DFT results

With DFT (r2SCAN), we obtain for tetragonal K₂BaPa₂O₇ [I4/mmm, no. 139] a volume per atom of 18 Å3/atom.

Calculations on monoclinic HSbSe₂ [C2/m, no. 12] with r2SCAN+D3(BJ) yield a volume per atom of 23 Å3/atom.

Calculations on Nb4W2Ge3C3 [C2/c] with DFT (r2SCAN) yield a volume per atom of 14 Å3/atom.

Calculations on tetragonal Y₅BSe₄ [I4/m, no. 87] with DFT (r2SCAN) yield a volume per atom of 23 Å3/atom.

With DFT (r2SCAN), we obtain for ScAuZnAl [F-43m] a volume per atom of 17 Å3/atom.

With r2SCAN+rVV10, we obtain for trigonal SnTe₂ (tin ditelluride) [P3̄m1, no. 164] a volume per atom of 32 Å3/atom.

Calculations on GeV2I6 [C2/m] with r2SCAN+U+rVV10 yield a volume per atom of 34 Å3/atom.

Calculations on monoclinic Al₂InGaTe₂Se₂ [Pm, no. 6] with PET-MAD-S 1.6+D3(BJ) (machine-learned potential) yield a volume per atom of 28 Å3/atom.